Calculated properties

When tetragonal Cr3N2(2 1 1) surface [I4/mmm, No. 139] is calculated with r²SCAN+rVV10, the workfunction is 4.00 eV.
When K2AgCuCl5 [Cmc21] is calculated with r²SCAN+U+rVV10, the partial DOS of Ag 4d states at EF per eV and Ag atom is 1.05, the partial DOS of Cu 3d states at EF per eV and Cu atom is 0.73 and the partial DOS of Cl 3p states at EF per eV and Cl atom is 0.35.
When Zr6RhGa [R-3] is calculated with r²SCAN, the interband imaginary permittivity ε″ at 0.5 eV is 100, the interband imaginary permittivity ε″ at 0.75 eV is 64, the interband imaginary permittivity ε″ at 1 eV is 51, the interband imaginary permittivity ε″ at 1.25 eV is 45, the interband imaginary permittivity ε″ at 1.5 eV is 39 and the interband imaginary permittivity ε″ at 2 eV is 29.
When monoclinic SnSc5Te5 [C2/m, No. 12] is calculated with r²SCAN+rVV10, the K0 is 57 GPa.
When tetragonal AgMgRbTe2 [I-4m2, No. 119] is calculated with LDA, the electron band mass is 0.15 mₑ.
When a Zr dopant on an Y site in spinel MgY2Se4 is calculated with r²SCAN+rVV10 with HSE06 band edges (remark: further charges may be stable), the emission FWHM at 300 K for hole capture in charge state 0 is 0.31 eV.
We ran r²SCAN on orthorhombic PdZrSi [Pnma, No. 62] and found that its volume-normalized absorption cross section of a small nanosphere in water (400–700 nm) is 13 μm²/μm³ and its volume-normalized absorption cross section of a small nanosphere in water (700–1350 nm) is 3.4 μm²/μm³.
We ran r²SCAN on orthorhombic Rh6Ca3P5 [Pmmn, No. 59] and found that its NN Rh–P separation is 2.29 Å, its NN Ca–P separation is 2.86 Å and its NN Ca–Rh separation is 2.97 Å.